Task: estimate the r²SCAN+DMFT at 600 K result for NiBaN [Pnma] (double counting: following, bands: r2scan, kelvin: 600).
Answer: magnetic ions' share of the states at the poorer edge of the gap by DMFT, taken as 0 if there is no gap or a wide band sets it 0.00 %

Task: estimate the r2SCAN result for a neutral vacancy on the strontium sublattice in tetragonal HfSrO3 (μ_Sr at the Sr-rich limit).
Answer: unrelaxed formation energy 10.61 eV and change of net moment 2 μB

Q: What does r²SCAN+rVV10 give for Ga2SbS4 [P4/nnc]?
A: The lattice thermal conductivity along a at 300 K by the Boltzmann equation in r2SCAN is 2.76 W/(m K), the lattice thermal conductivity along b at 300 K by the Boltzmann equation in r2SCAN is 2.76 W/(m K), the lattice thermal conductivity along c at 300 K by the Boltzmann equation in r2SCAN is 4.88 W/(m K), the free path beyond which half of the heat is carried at 300 K by the Boltzmann equation in r2SCAN is 59.2 nm, the mean lattice thermal conductivity with one isotope of each element at 300 K by the Boltzmann equation in r2SCAN is 3.51 W/(m K) and the share of the heat-carrying phonons' scattering that is by four-phonon collisions at 300 K by the Boltzmann equation in r2SCAN is 6.0 %.

Q: What does r2SCAN give for PtCu2O4 [C2/m]?
A: The elastic constant (C44) is 26.0 GPa, the elastic constant (C55) is 78.4 GPa, the elastic constant (C66) is 43.0 GPa, the elastic constant (C15) is -56.5 GPa, the elastic constant (C25) is -16.0 GPa and the elastic constant (C35) is -2.4 GPa.

Task: estimate the r2SCAN result for CeLaO2 [C2/m].
Answer: volume 19.7 Å³/atom

Task: estimate the r²SCAN with HSE06 band edges result for Sm on Sr's site in SrAlF5 [P21/c] (site 4e at 0.18 0.22 0.36, in the growth that favours it most).
Answer: formation energy with Fermi level at valence band top (charge +1) -6.21 eV, formation energy with Fermi level at valence band top (charge 0) 2.42 eV and formation energy with Fermi level at valence band top (charge -1) 12.46 eV

Task: estimate the r2SCAN result for Ag2CuAl9 [P-3].
Answer: lattice constant a 5.575 Å and lattice constant c 7.105 Å

Task: estimate the anisotropic Eliashberg theory in r²SCAN result for MoNb3 [Fm-3m].
Answer: superconducting temperature by anisotropic Eliashberg theory in r2SCAN, with any correction for spin-orbit coupling 6.6 K

Task: estimate the r2SCAN result for the (11-20) facet of ZnCaSbH [R-3m] (thickness t = 8.6 Å).
Answer: surface electron affinity 3.00 eV

Q: What does r²SCAN with spin–orbit coupling give for hole transport in Al10PdBa3O20 [C2/m]?
A: The Seebeck coefficient at 300 K (doping 1e+18 per cm³) is 681 μV/K, the Seebeck coefficient at 300 K (doping 1e+19 per cm³) is 482 μV/K, the Seebeck coefficient at 300 K (doping 1e+20 per cm³) is 282 μV/K and the Seebeck coefficient at 300 K (doping 1e+21 per cm³) is 71 μV/K.

Task: estimate the diffusion Monte Carlo on cohesion (with LDA's fixed nodes) result for MgBa4Si2N6 [Fddd].
Answer: cohesive energy by diffusion Monte Carlo 4.75 eV per atom

Q: What does r2SCAN give for FeCo2Ge [P4/mmm]?
A: The bulk modulus is 198 GPa.

Q: What does r2SCAN give for Sc2N4S [Fd-3m]?
A: The volume is 10.5 Å³/atom.

Q: What does r2SCAN give for GaIr2Mg8 [C2/m]?
A: The formation energy is -0.27 eV/atom.

Q: What does PBEsol give for CrRuIrGa [R3m] (+2% uniaxial strain along [1-100])?
A: The energy relative to the unstrained cell is 5.575 meV/atom and the uniaxial stress, positive in tension is 6.589 GPa.

Task: estimate the r²SCAN+U shifted to the HSE06 gap result for YCoF7 [P21/c].
Answer: refractive index at 589 nm (along b) 1.72, refractive index at 589 nm (at 5° from c) 1.73 and refractive index at 589 nm (nearly perpendicular to the bc plane) 1.76

Task: estimate the r2SCAN result for VPd3 in contact with 3C-SiC(001).
Answer: interface energy 1.09 J/m²

Task: estimate the r2SCAN result for the (001) facet of Au3Nd10As8O10 [I4/m] (Nd termination above 4 Nd).
Answer: work function 3.81 eV

Q: What does r²SCAN+SOC give for AgMgF4 [P2_1/c] (remark: doubtful: it includes the strain energy of another functional's geometry)?
A: The formation energy is -2.52 eV/atom.

Q: What does r²SCAN+rVV10 give for a-NbSiZrOx (Nb:Si:Zr = 61:26:13) (remark: a learned potential made the glass; the cells have voids)?
A: The electronic dielectric constant is 3.77 and the static dielectric constant is 16.3.

Task: estimate the HSE06 result for TlCu2TaTe4 [Ama2].
Answer: computed band gap 1.42 eV

Q: What does HSE06 give for the (001) surface of Sc2Se3 [Fddd] (17.1 Å film)?
A: The mean distance to the nearest neighbour is 2.646 Å, the distance between the film's outermost nuclei is 15.43 Å and the shortest distance between two atoms is 2.560 Å.

Q: What does r²SCAN+D3(BJ) give for the (010) facet of InTi5 [Amm2] (thickness t = 4.4 Å)?
A: The density of states within about 0.2 eV of the Fermi level is 1.341 states/eV per atom.

Task: estimate the r²SCAN+rVV10 with HSE06 band edges result for a Ni(001)/BeAl2O4(100) (olivine structure) stack.
Answer: electron barrier 4.79 eV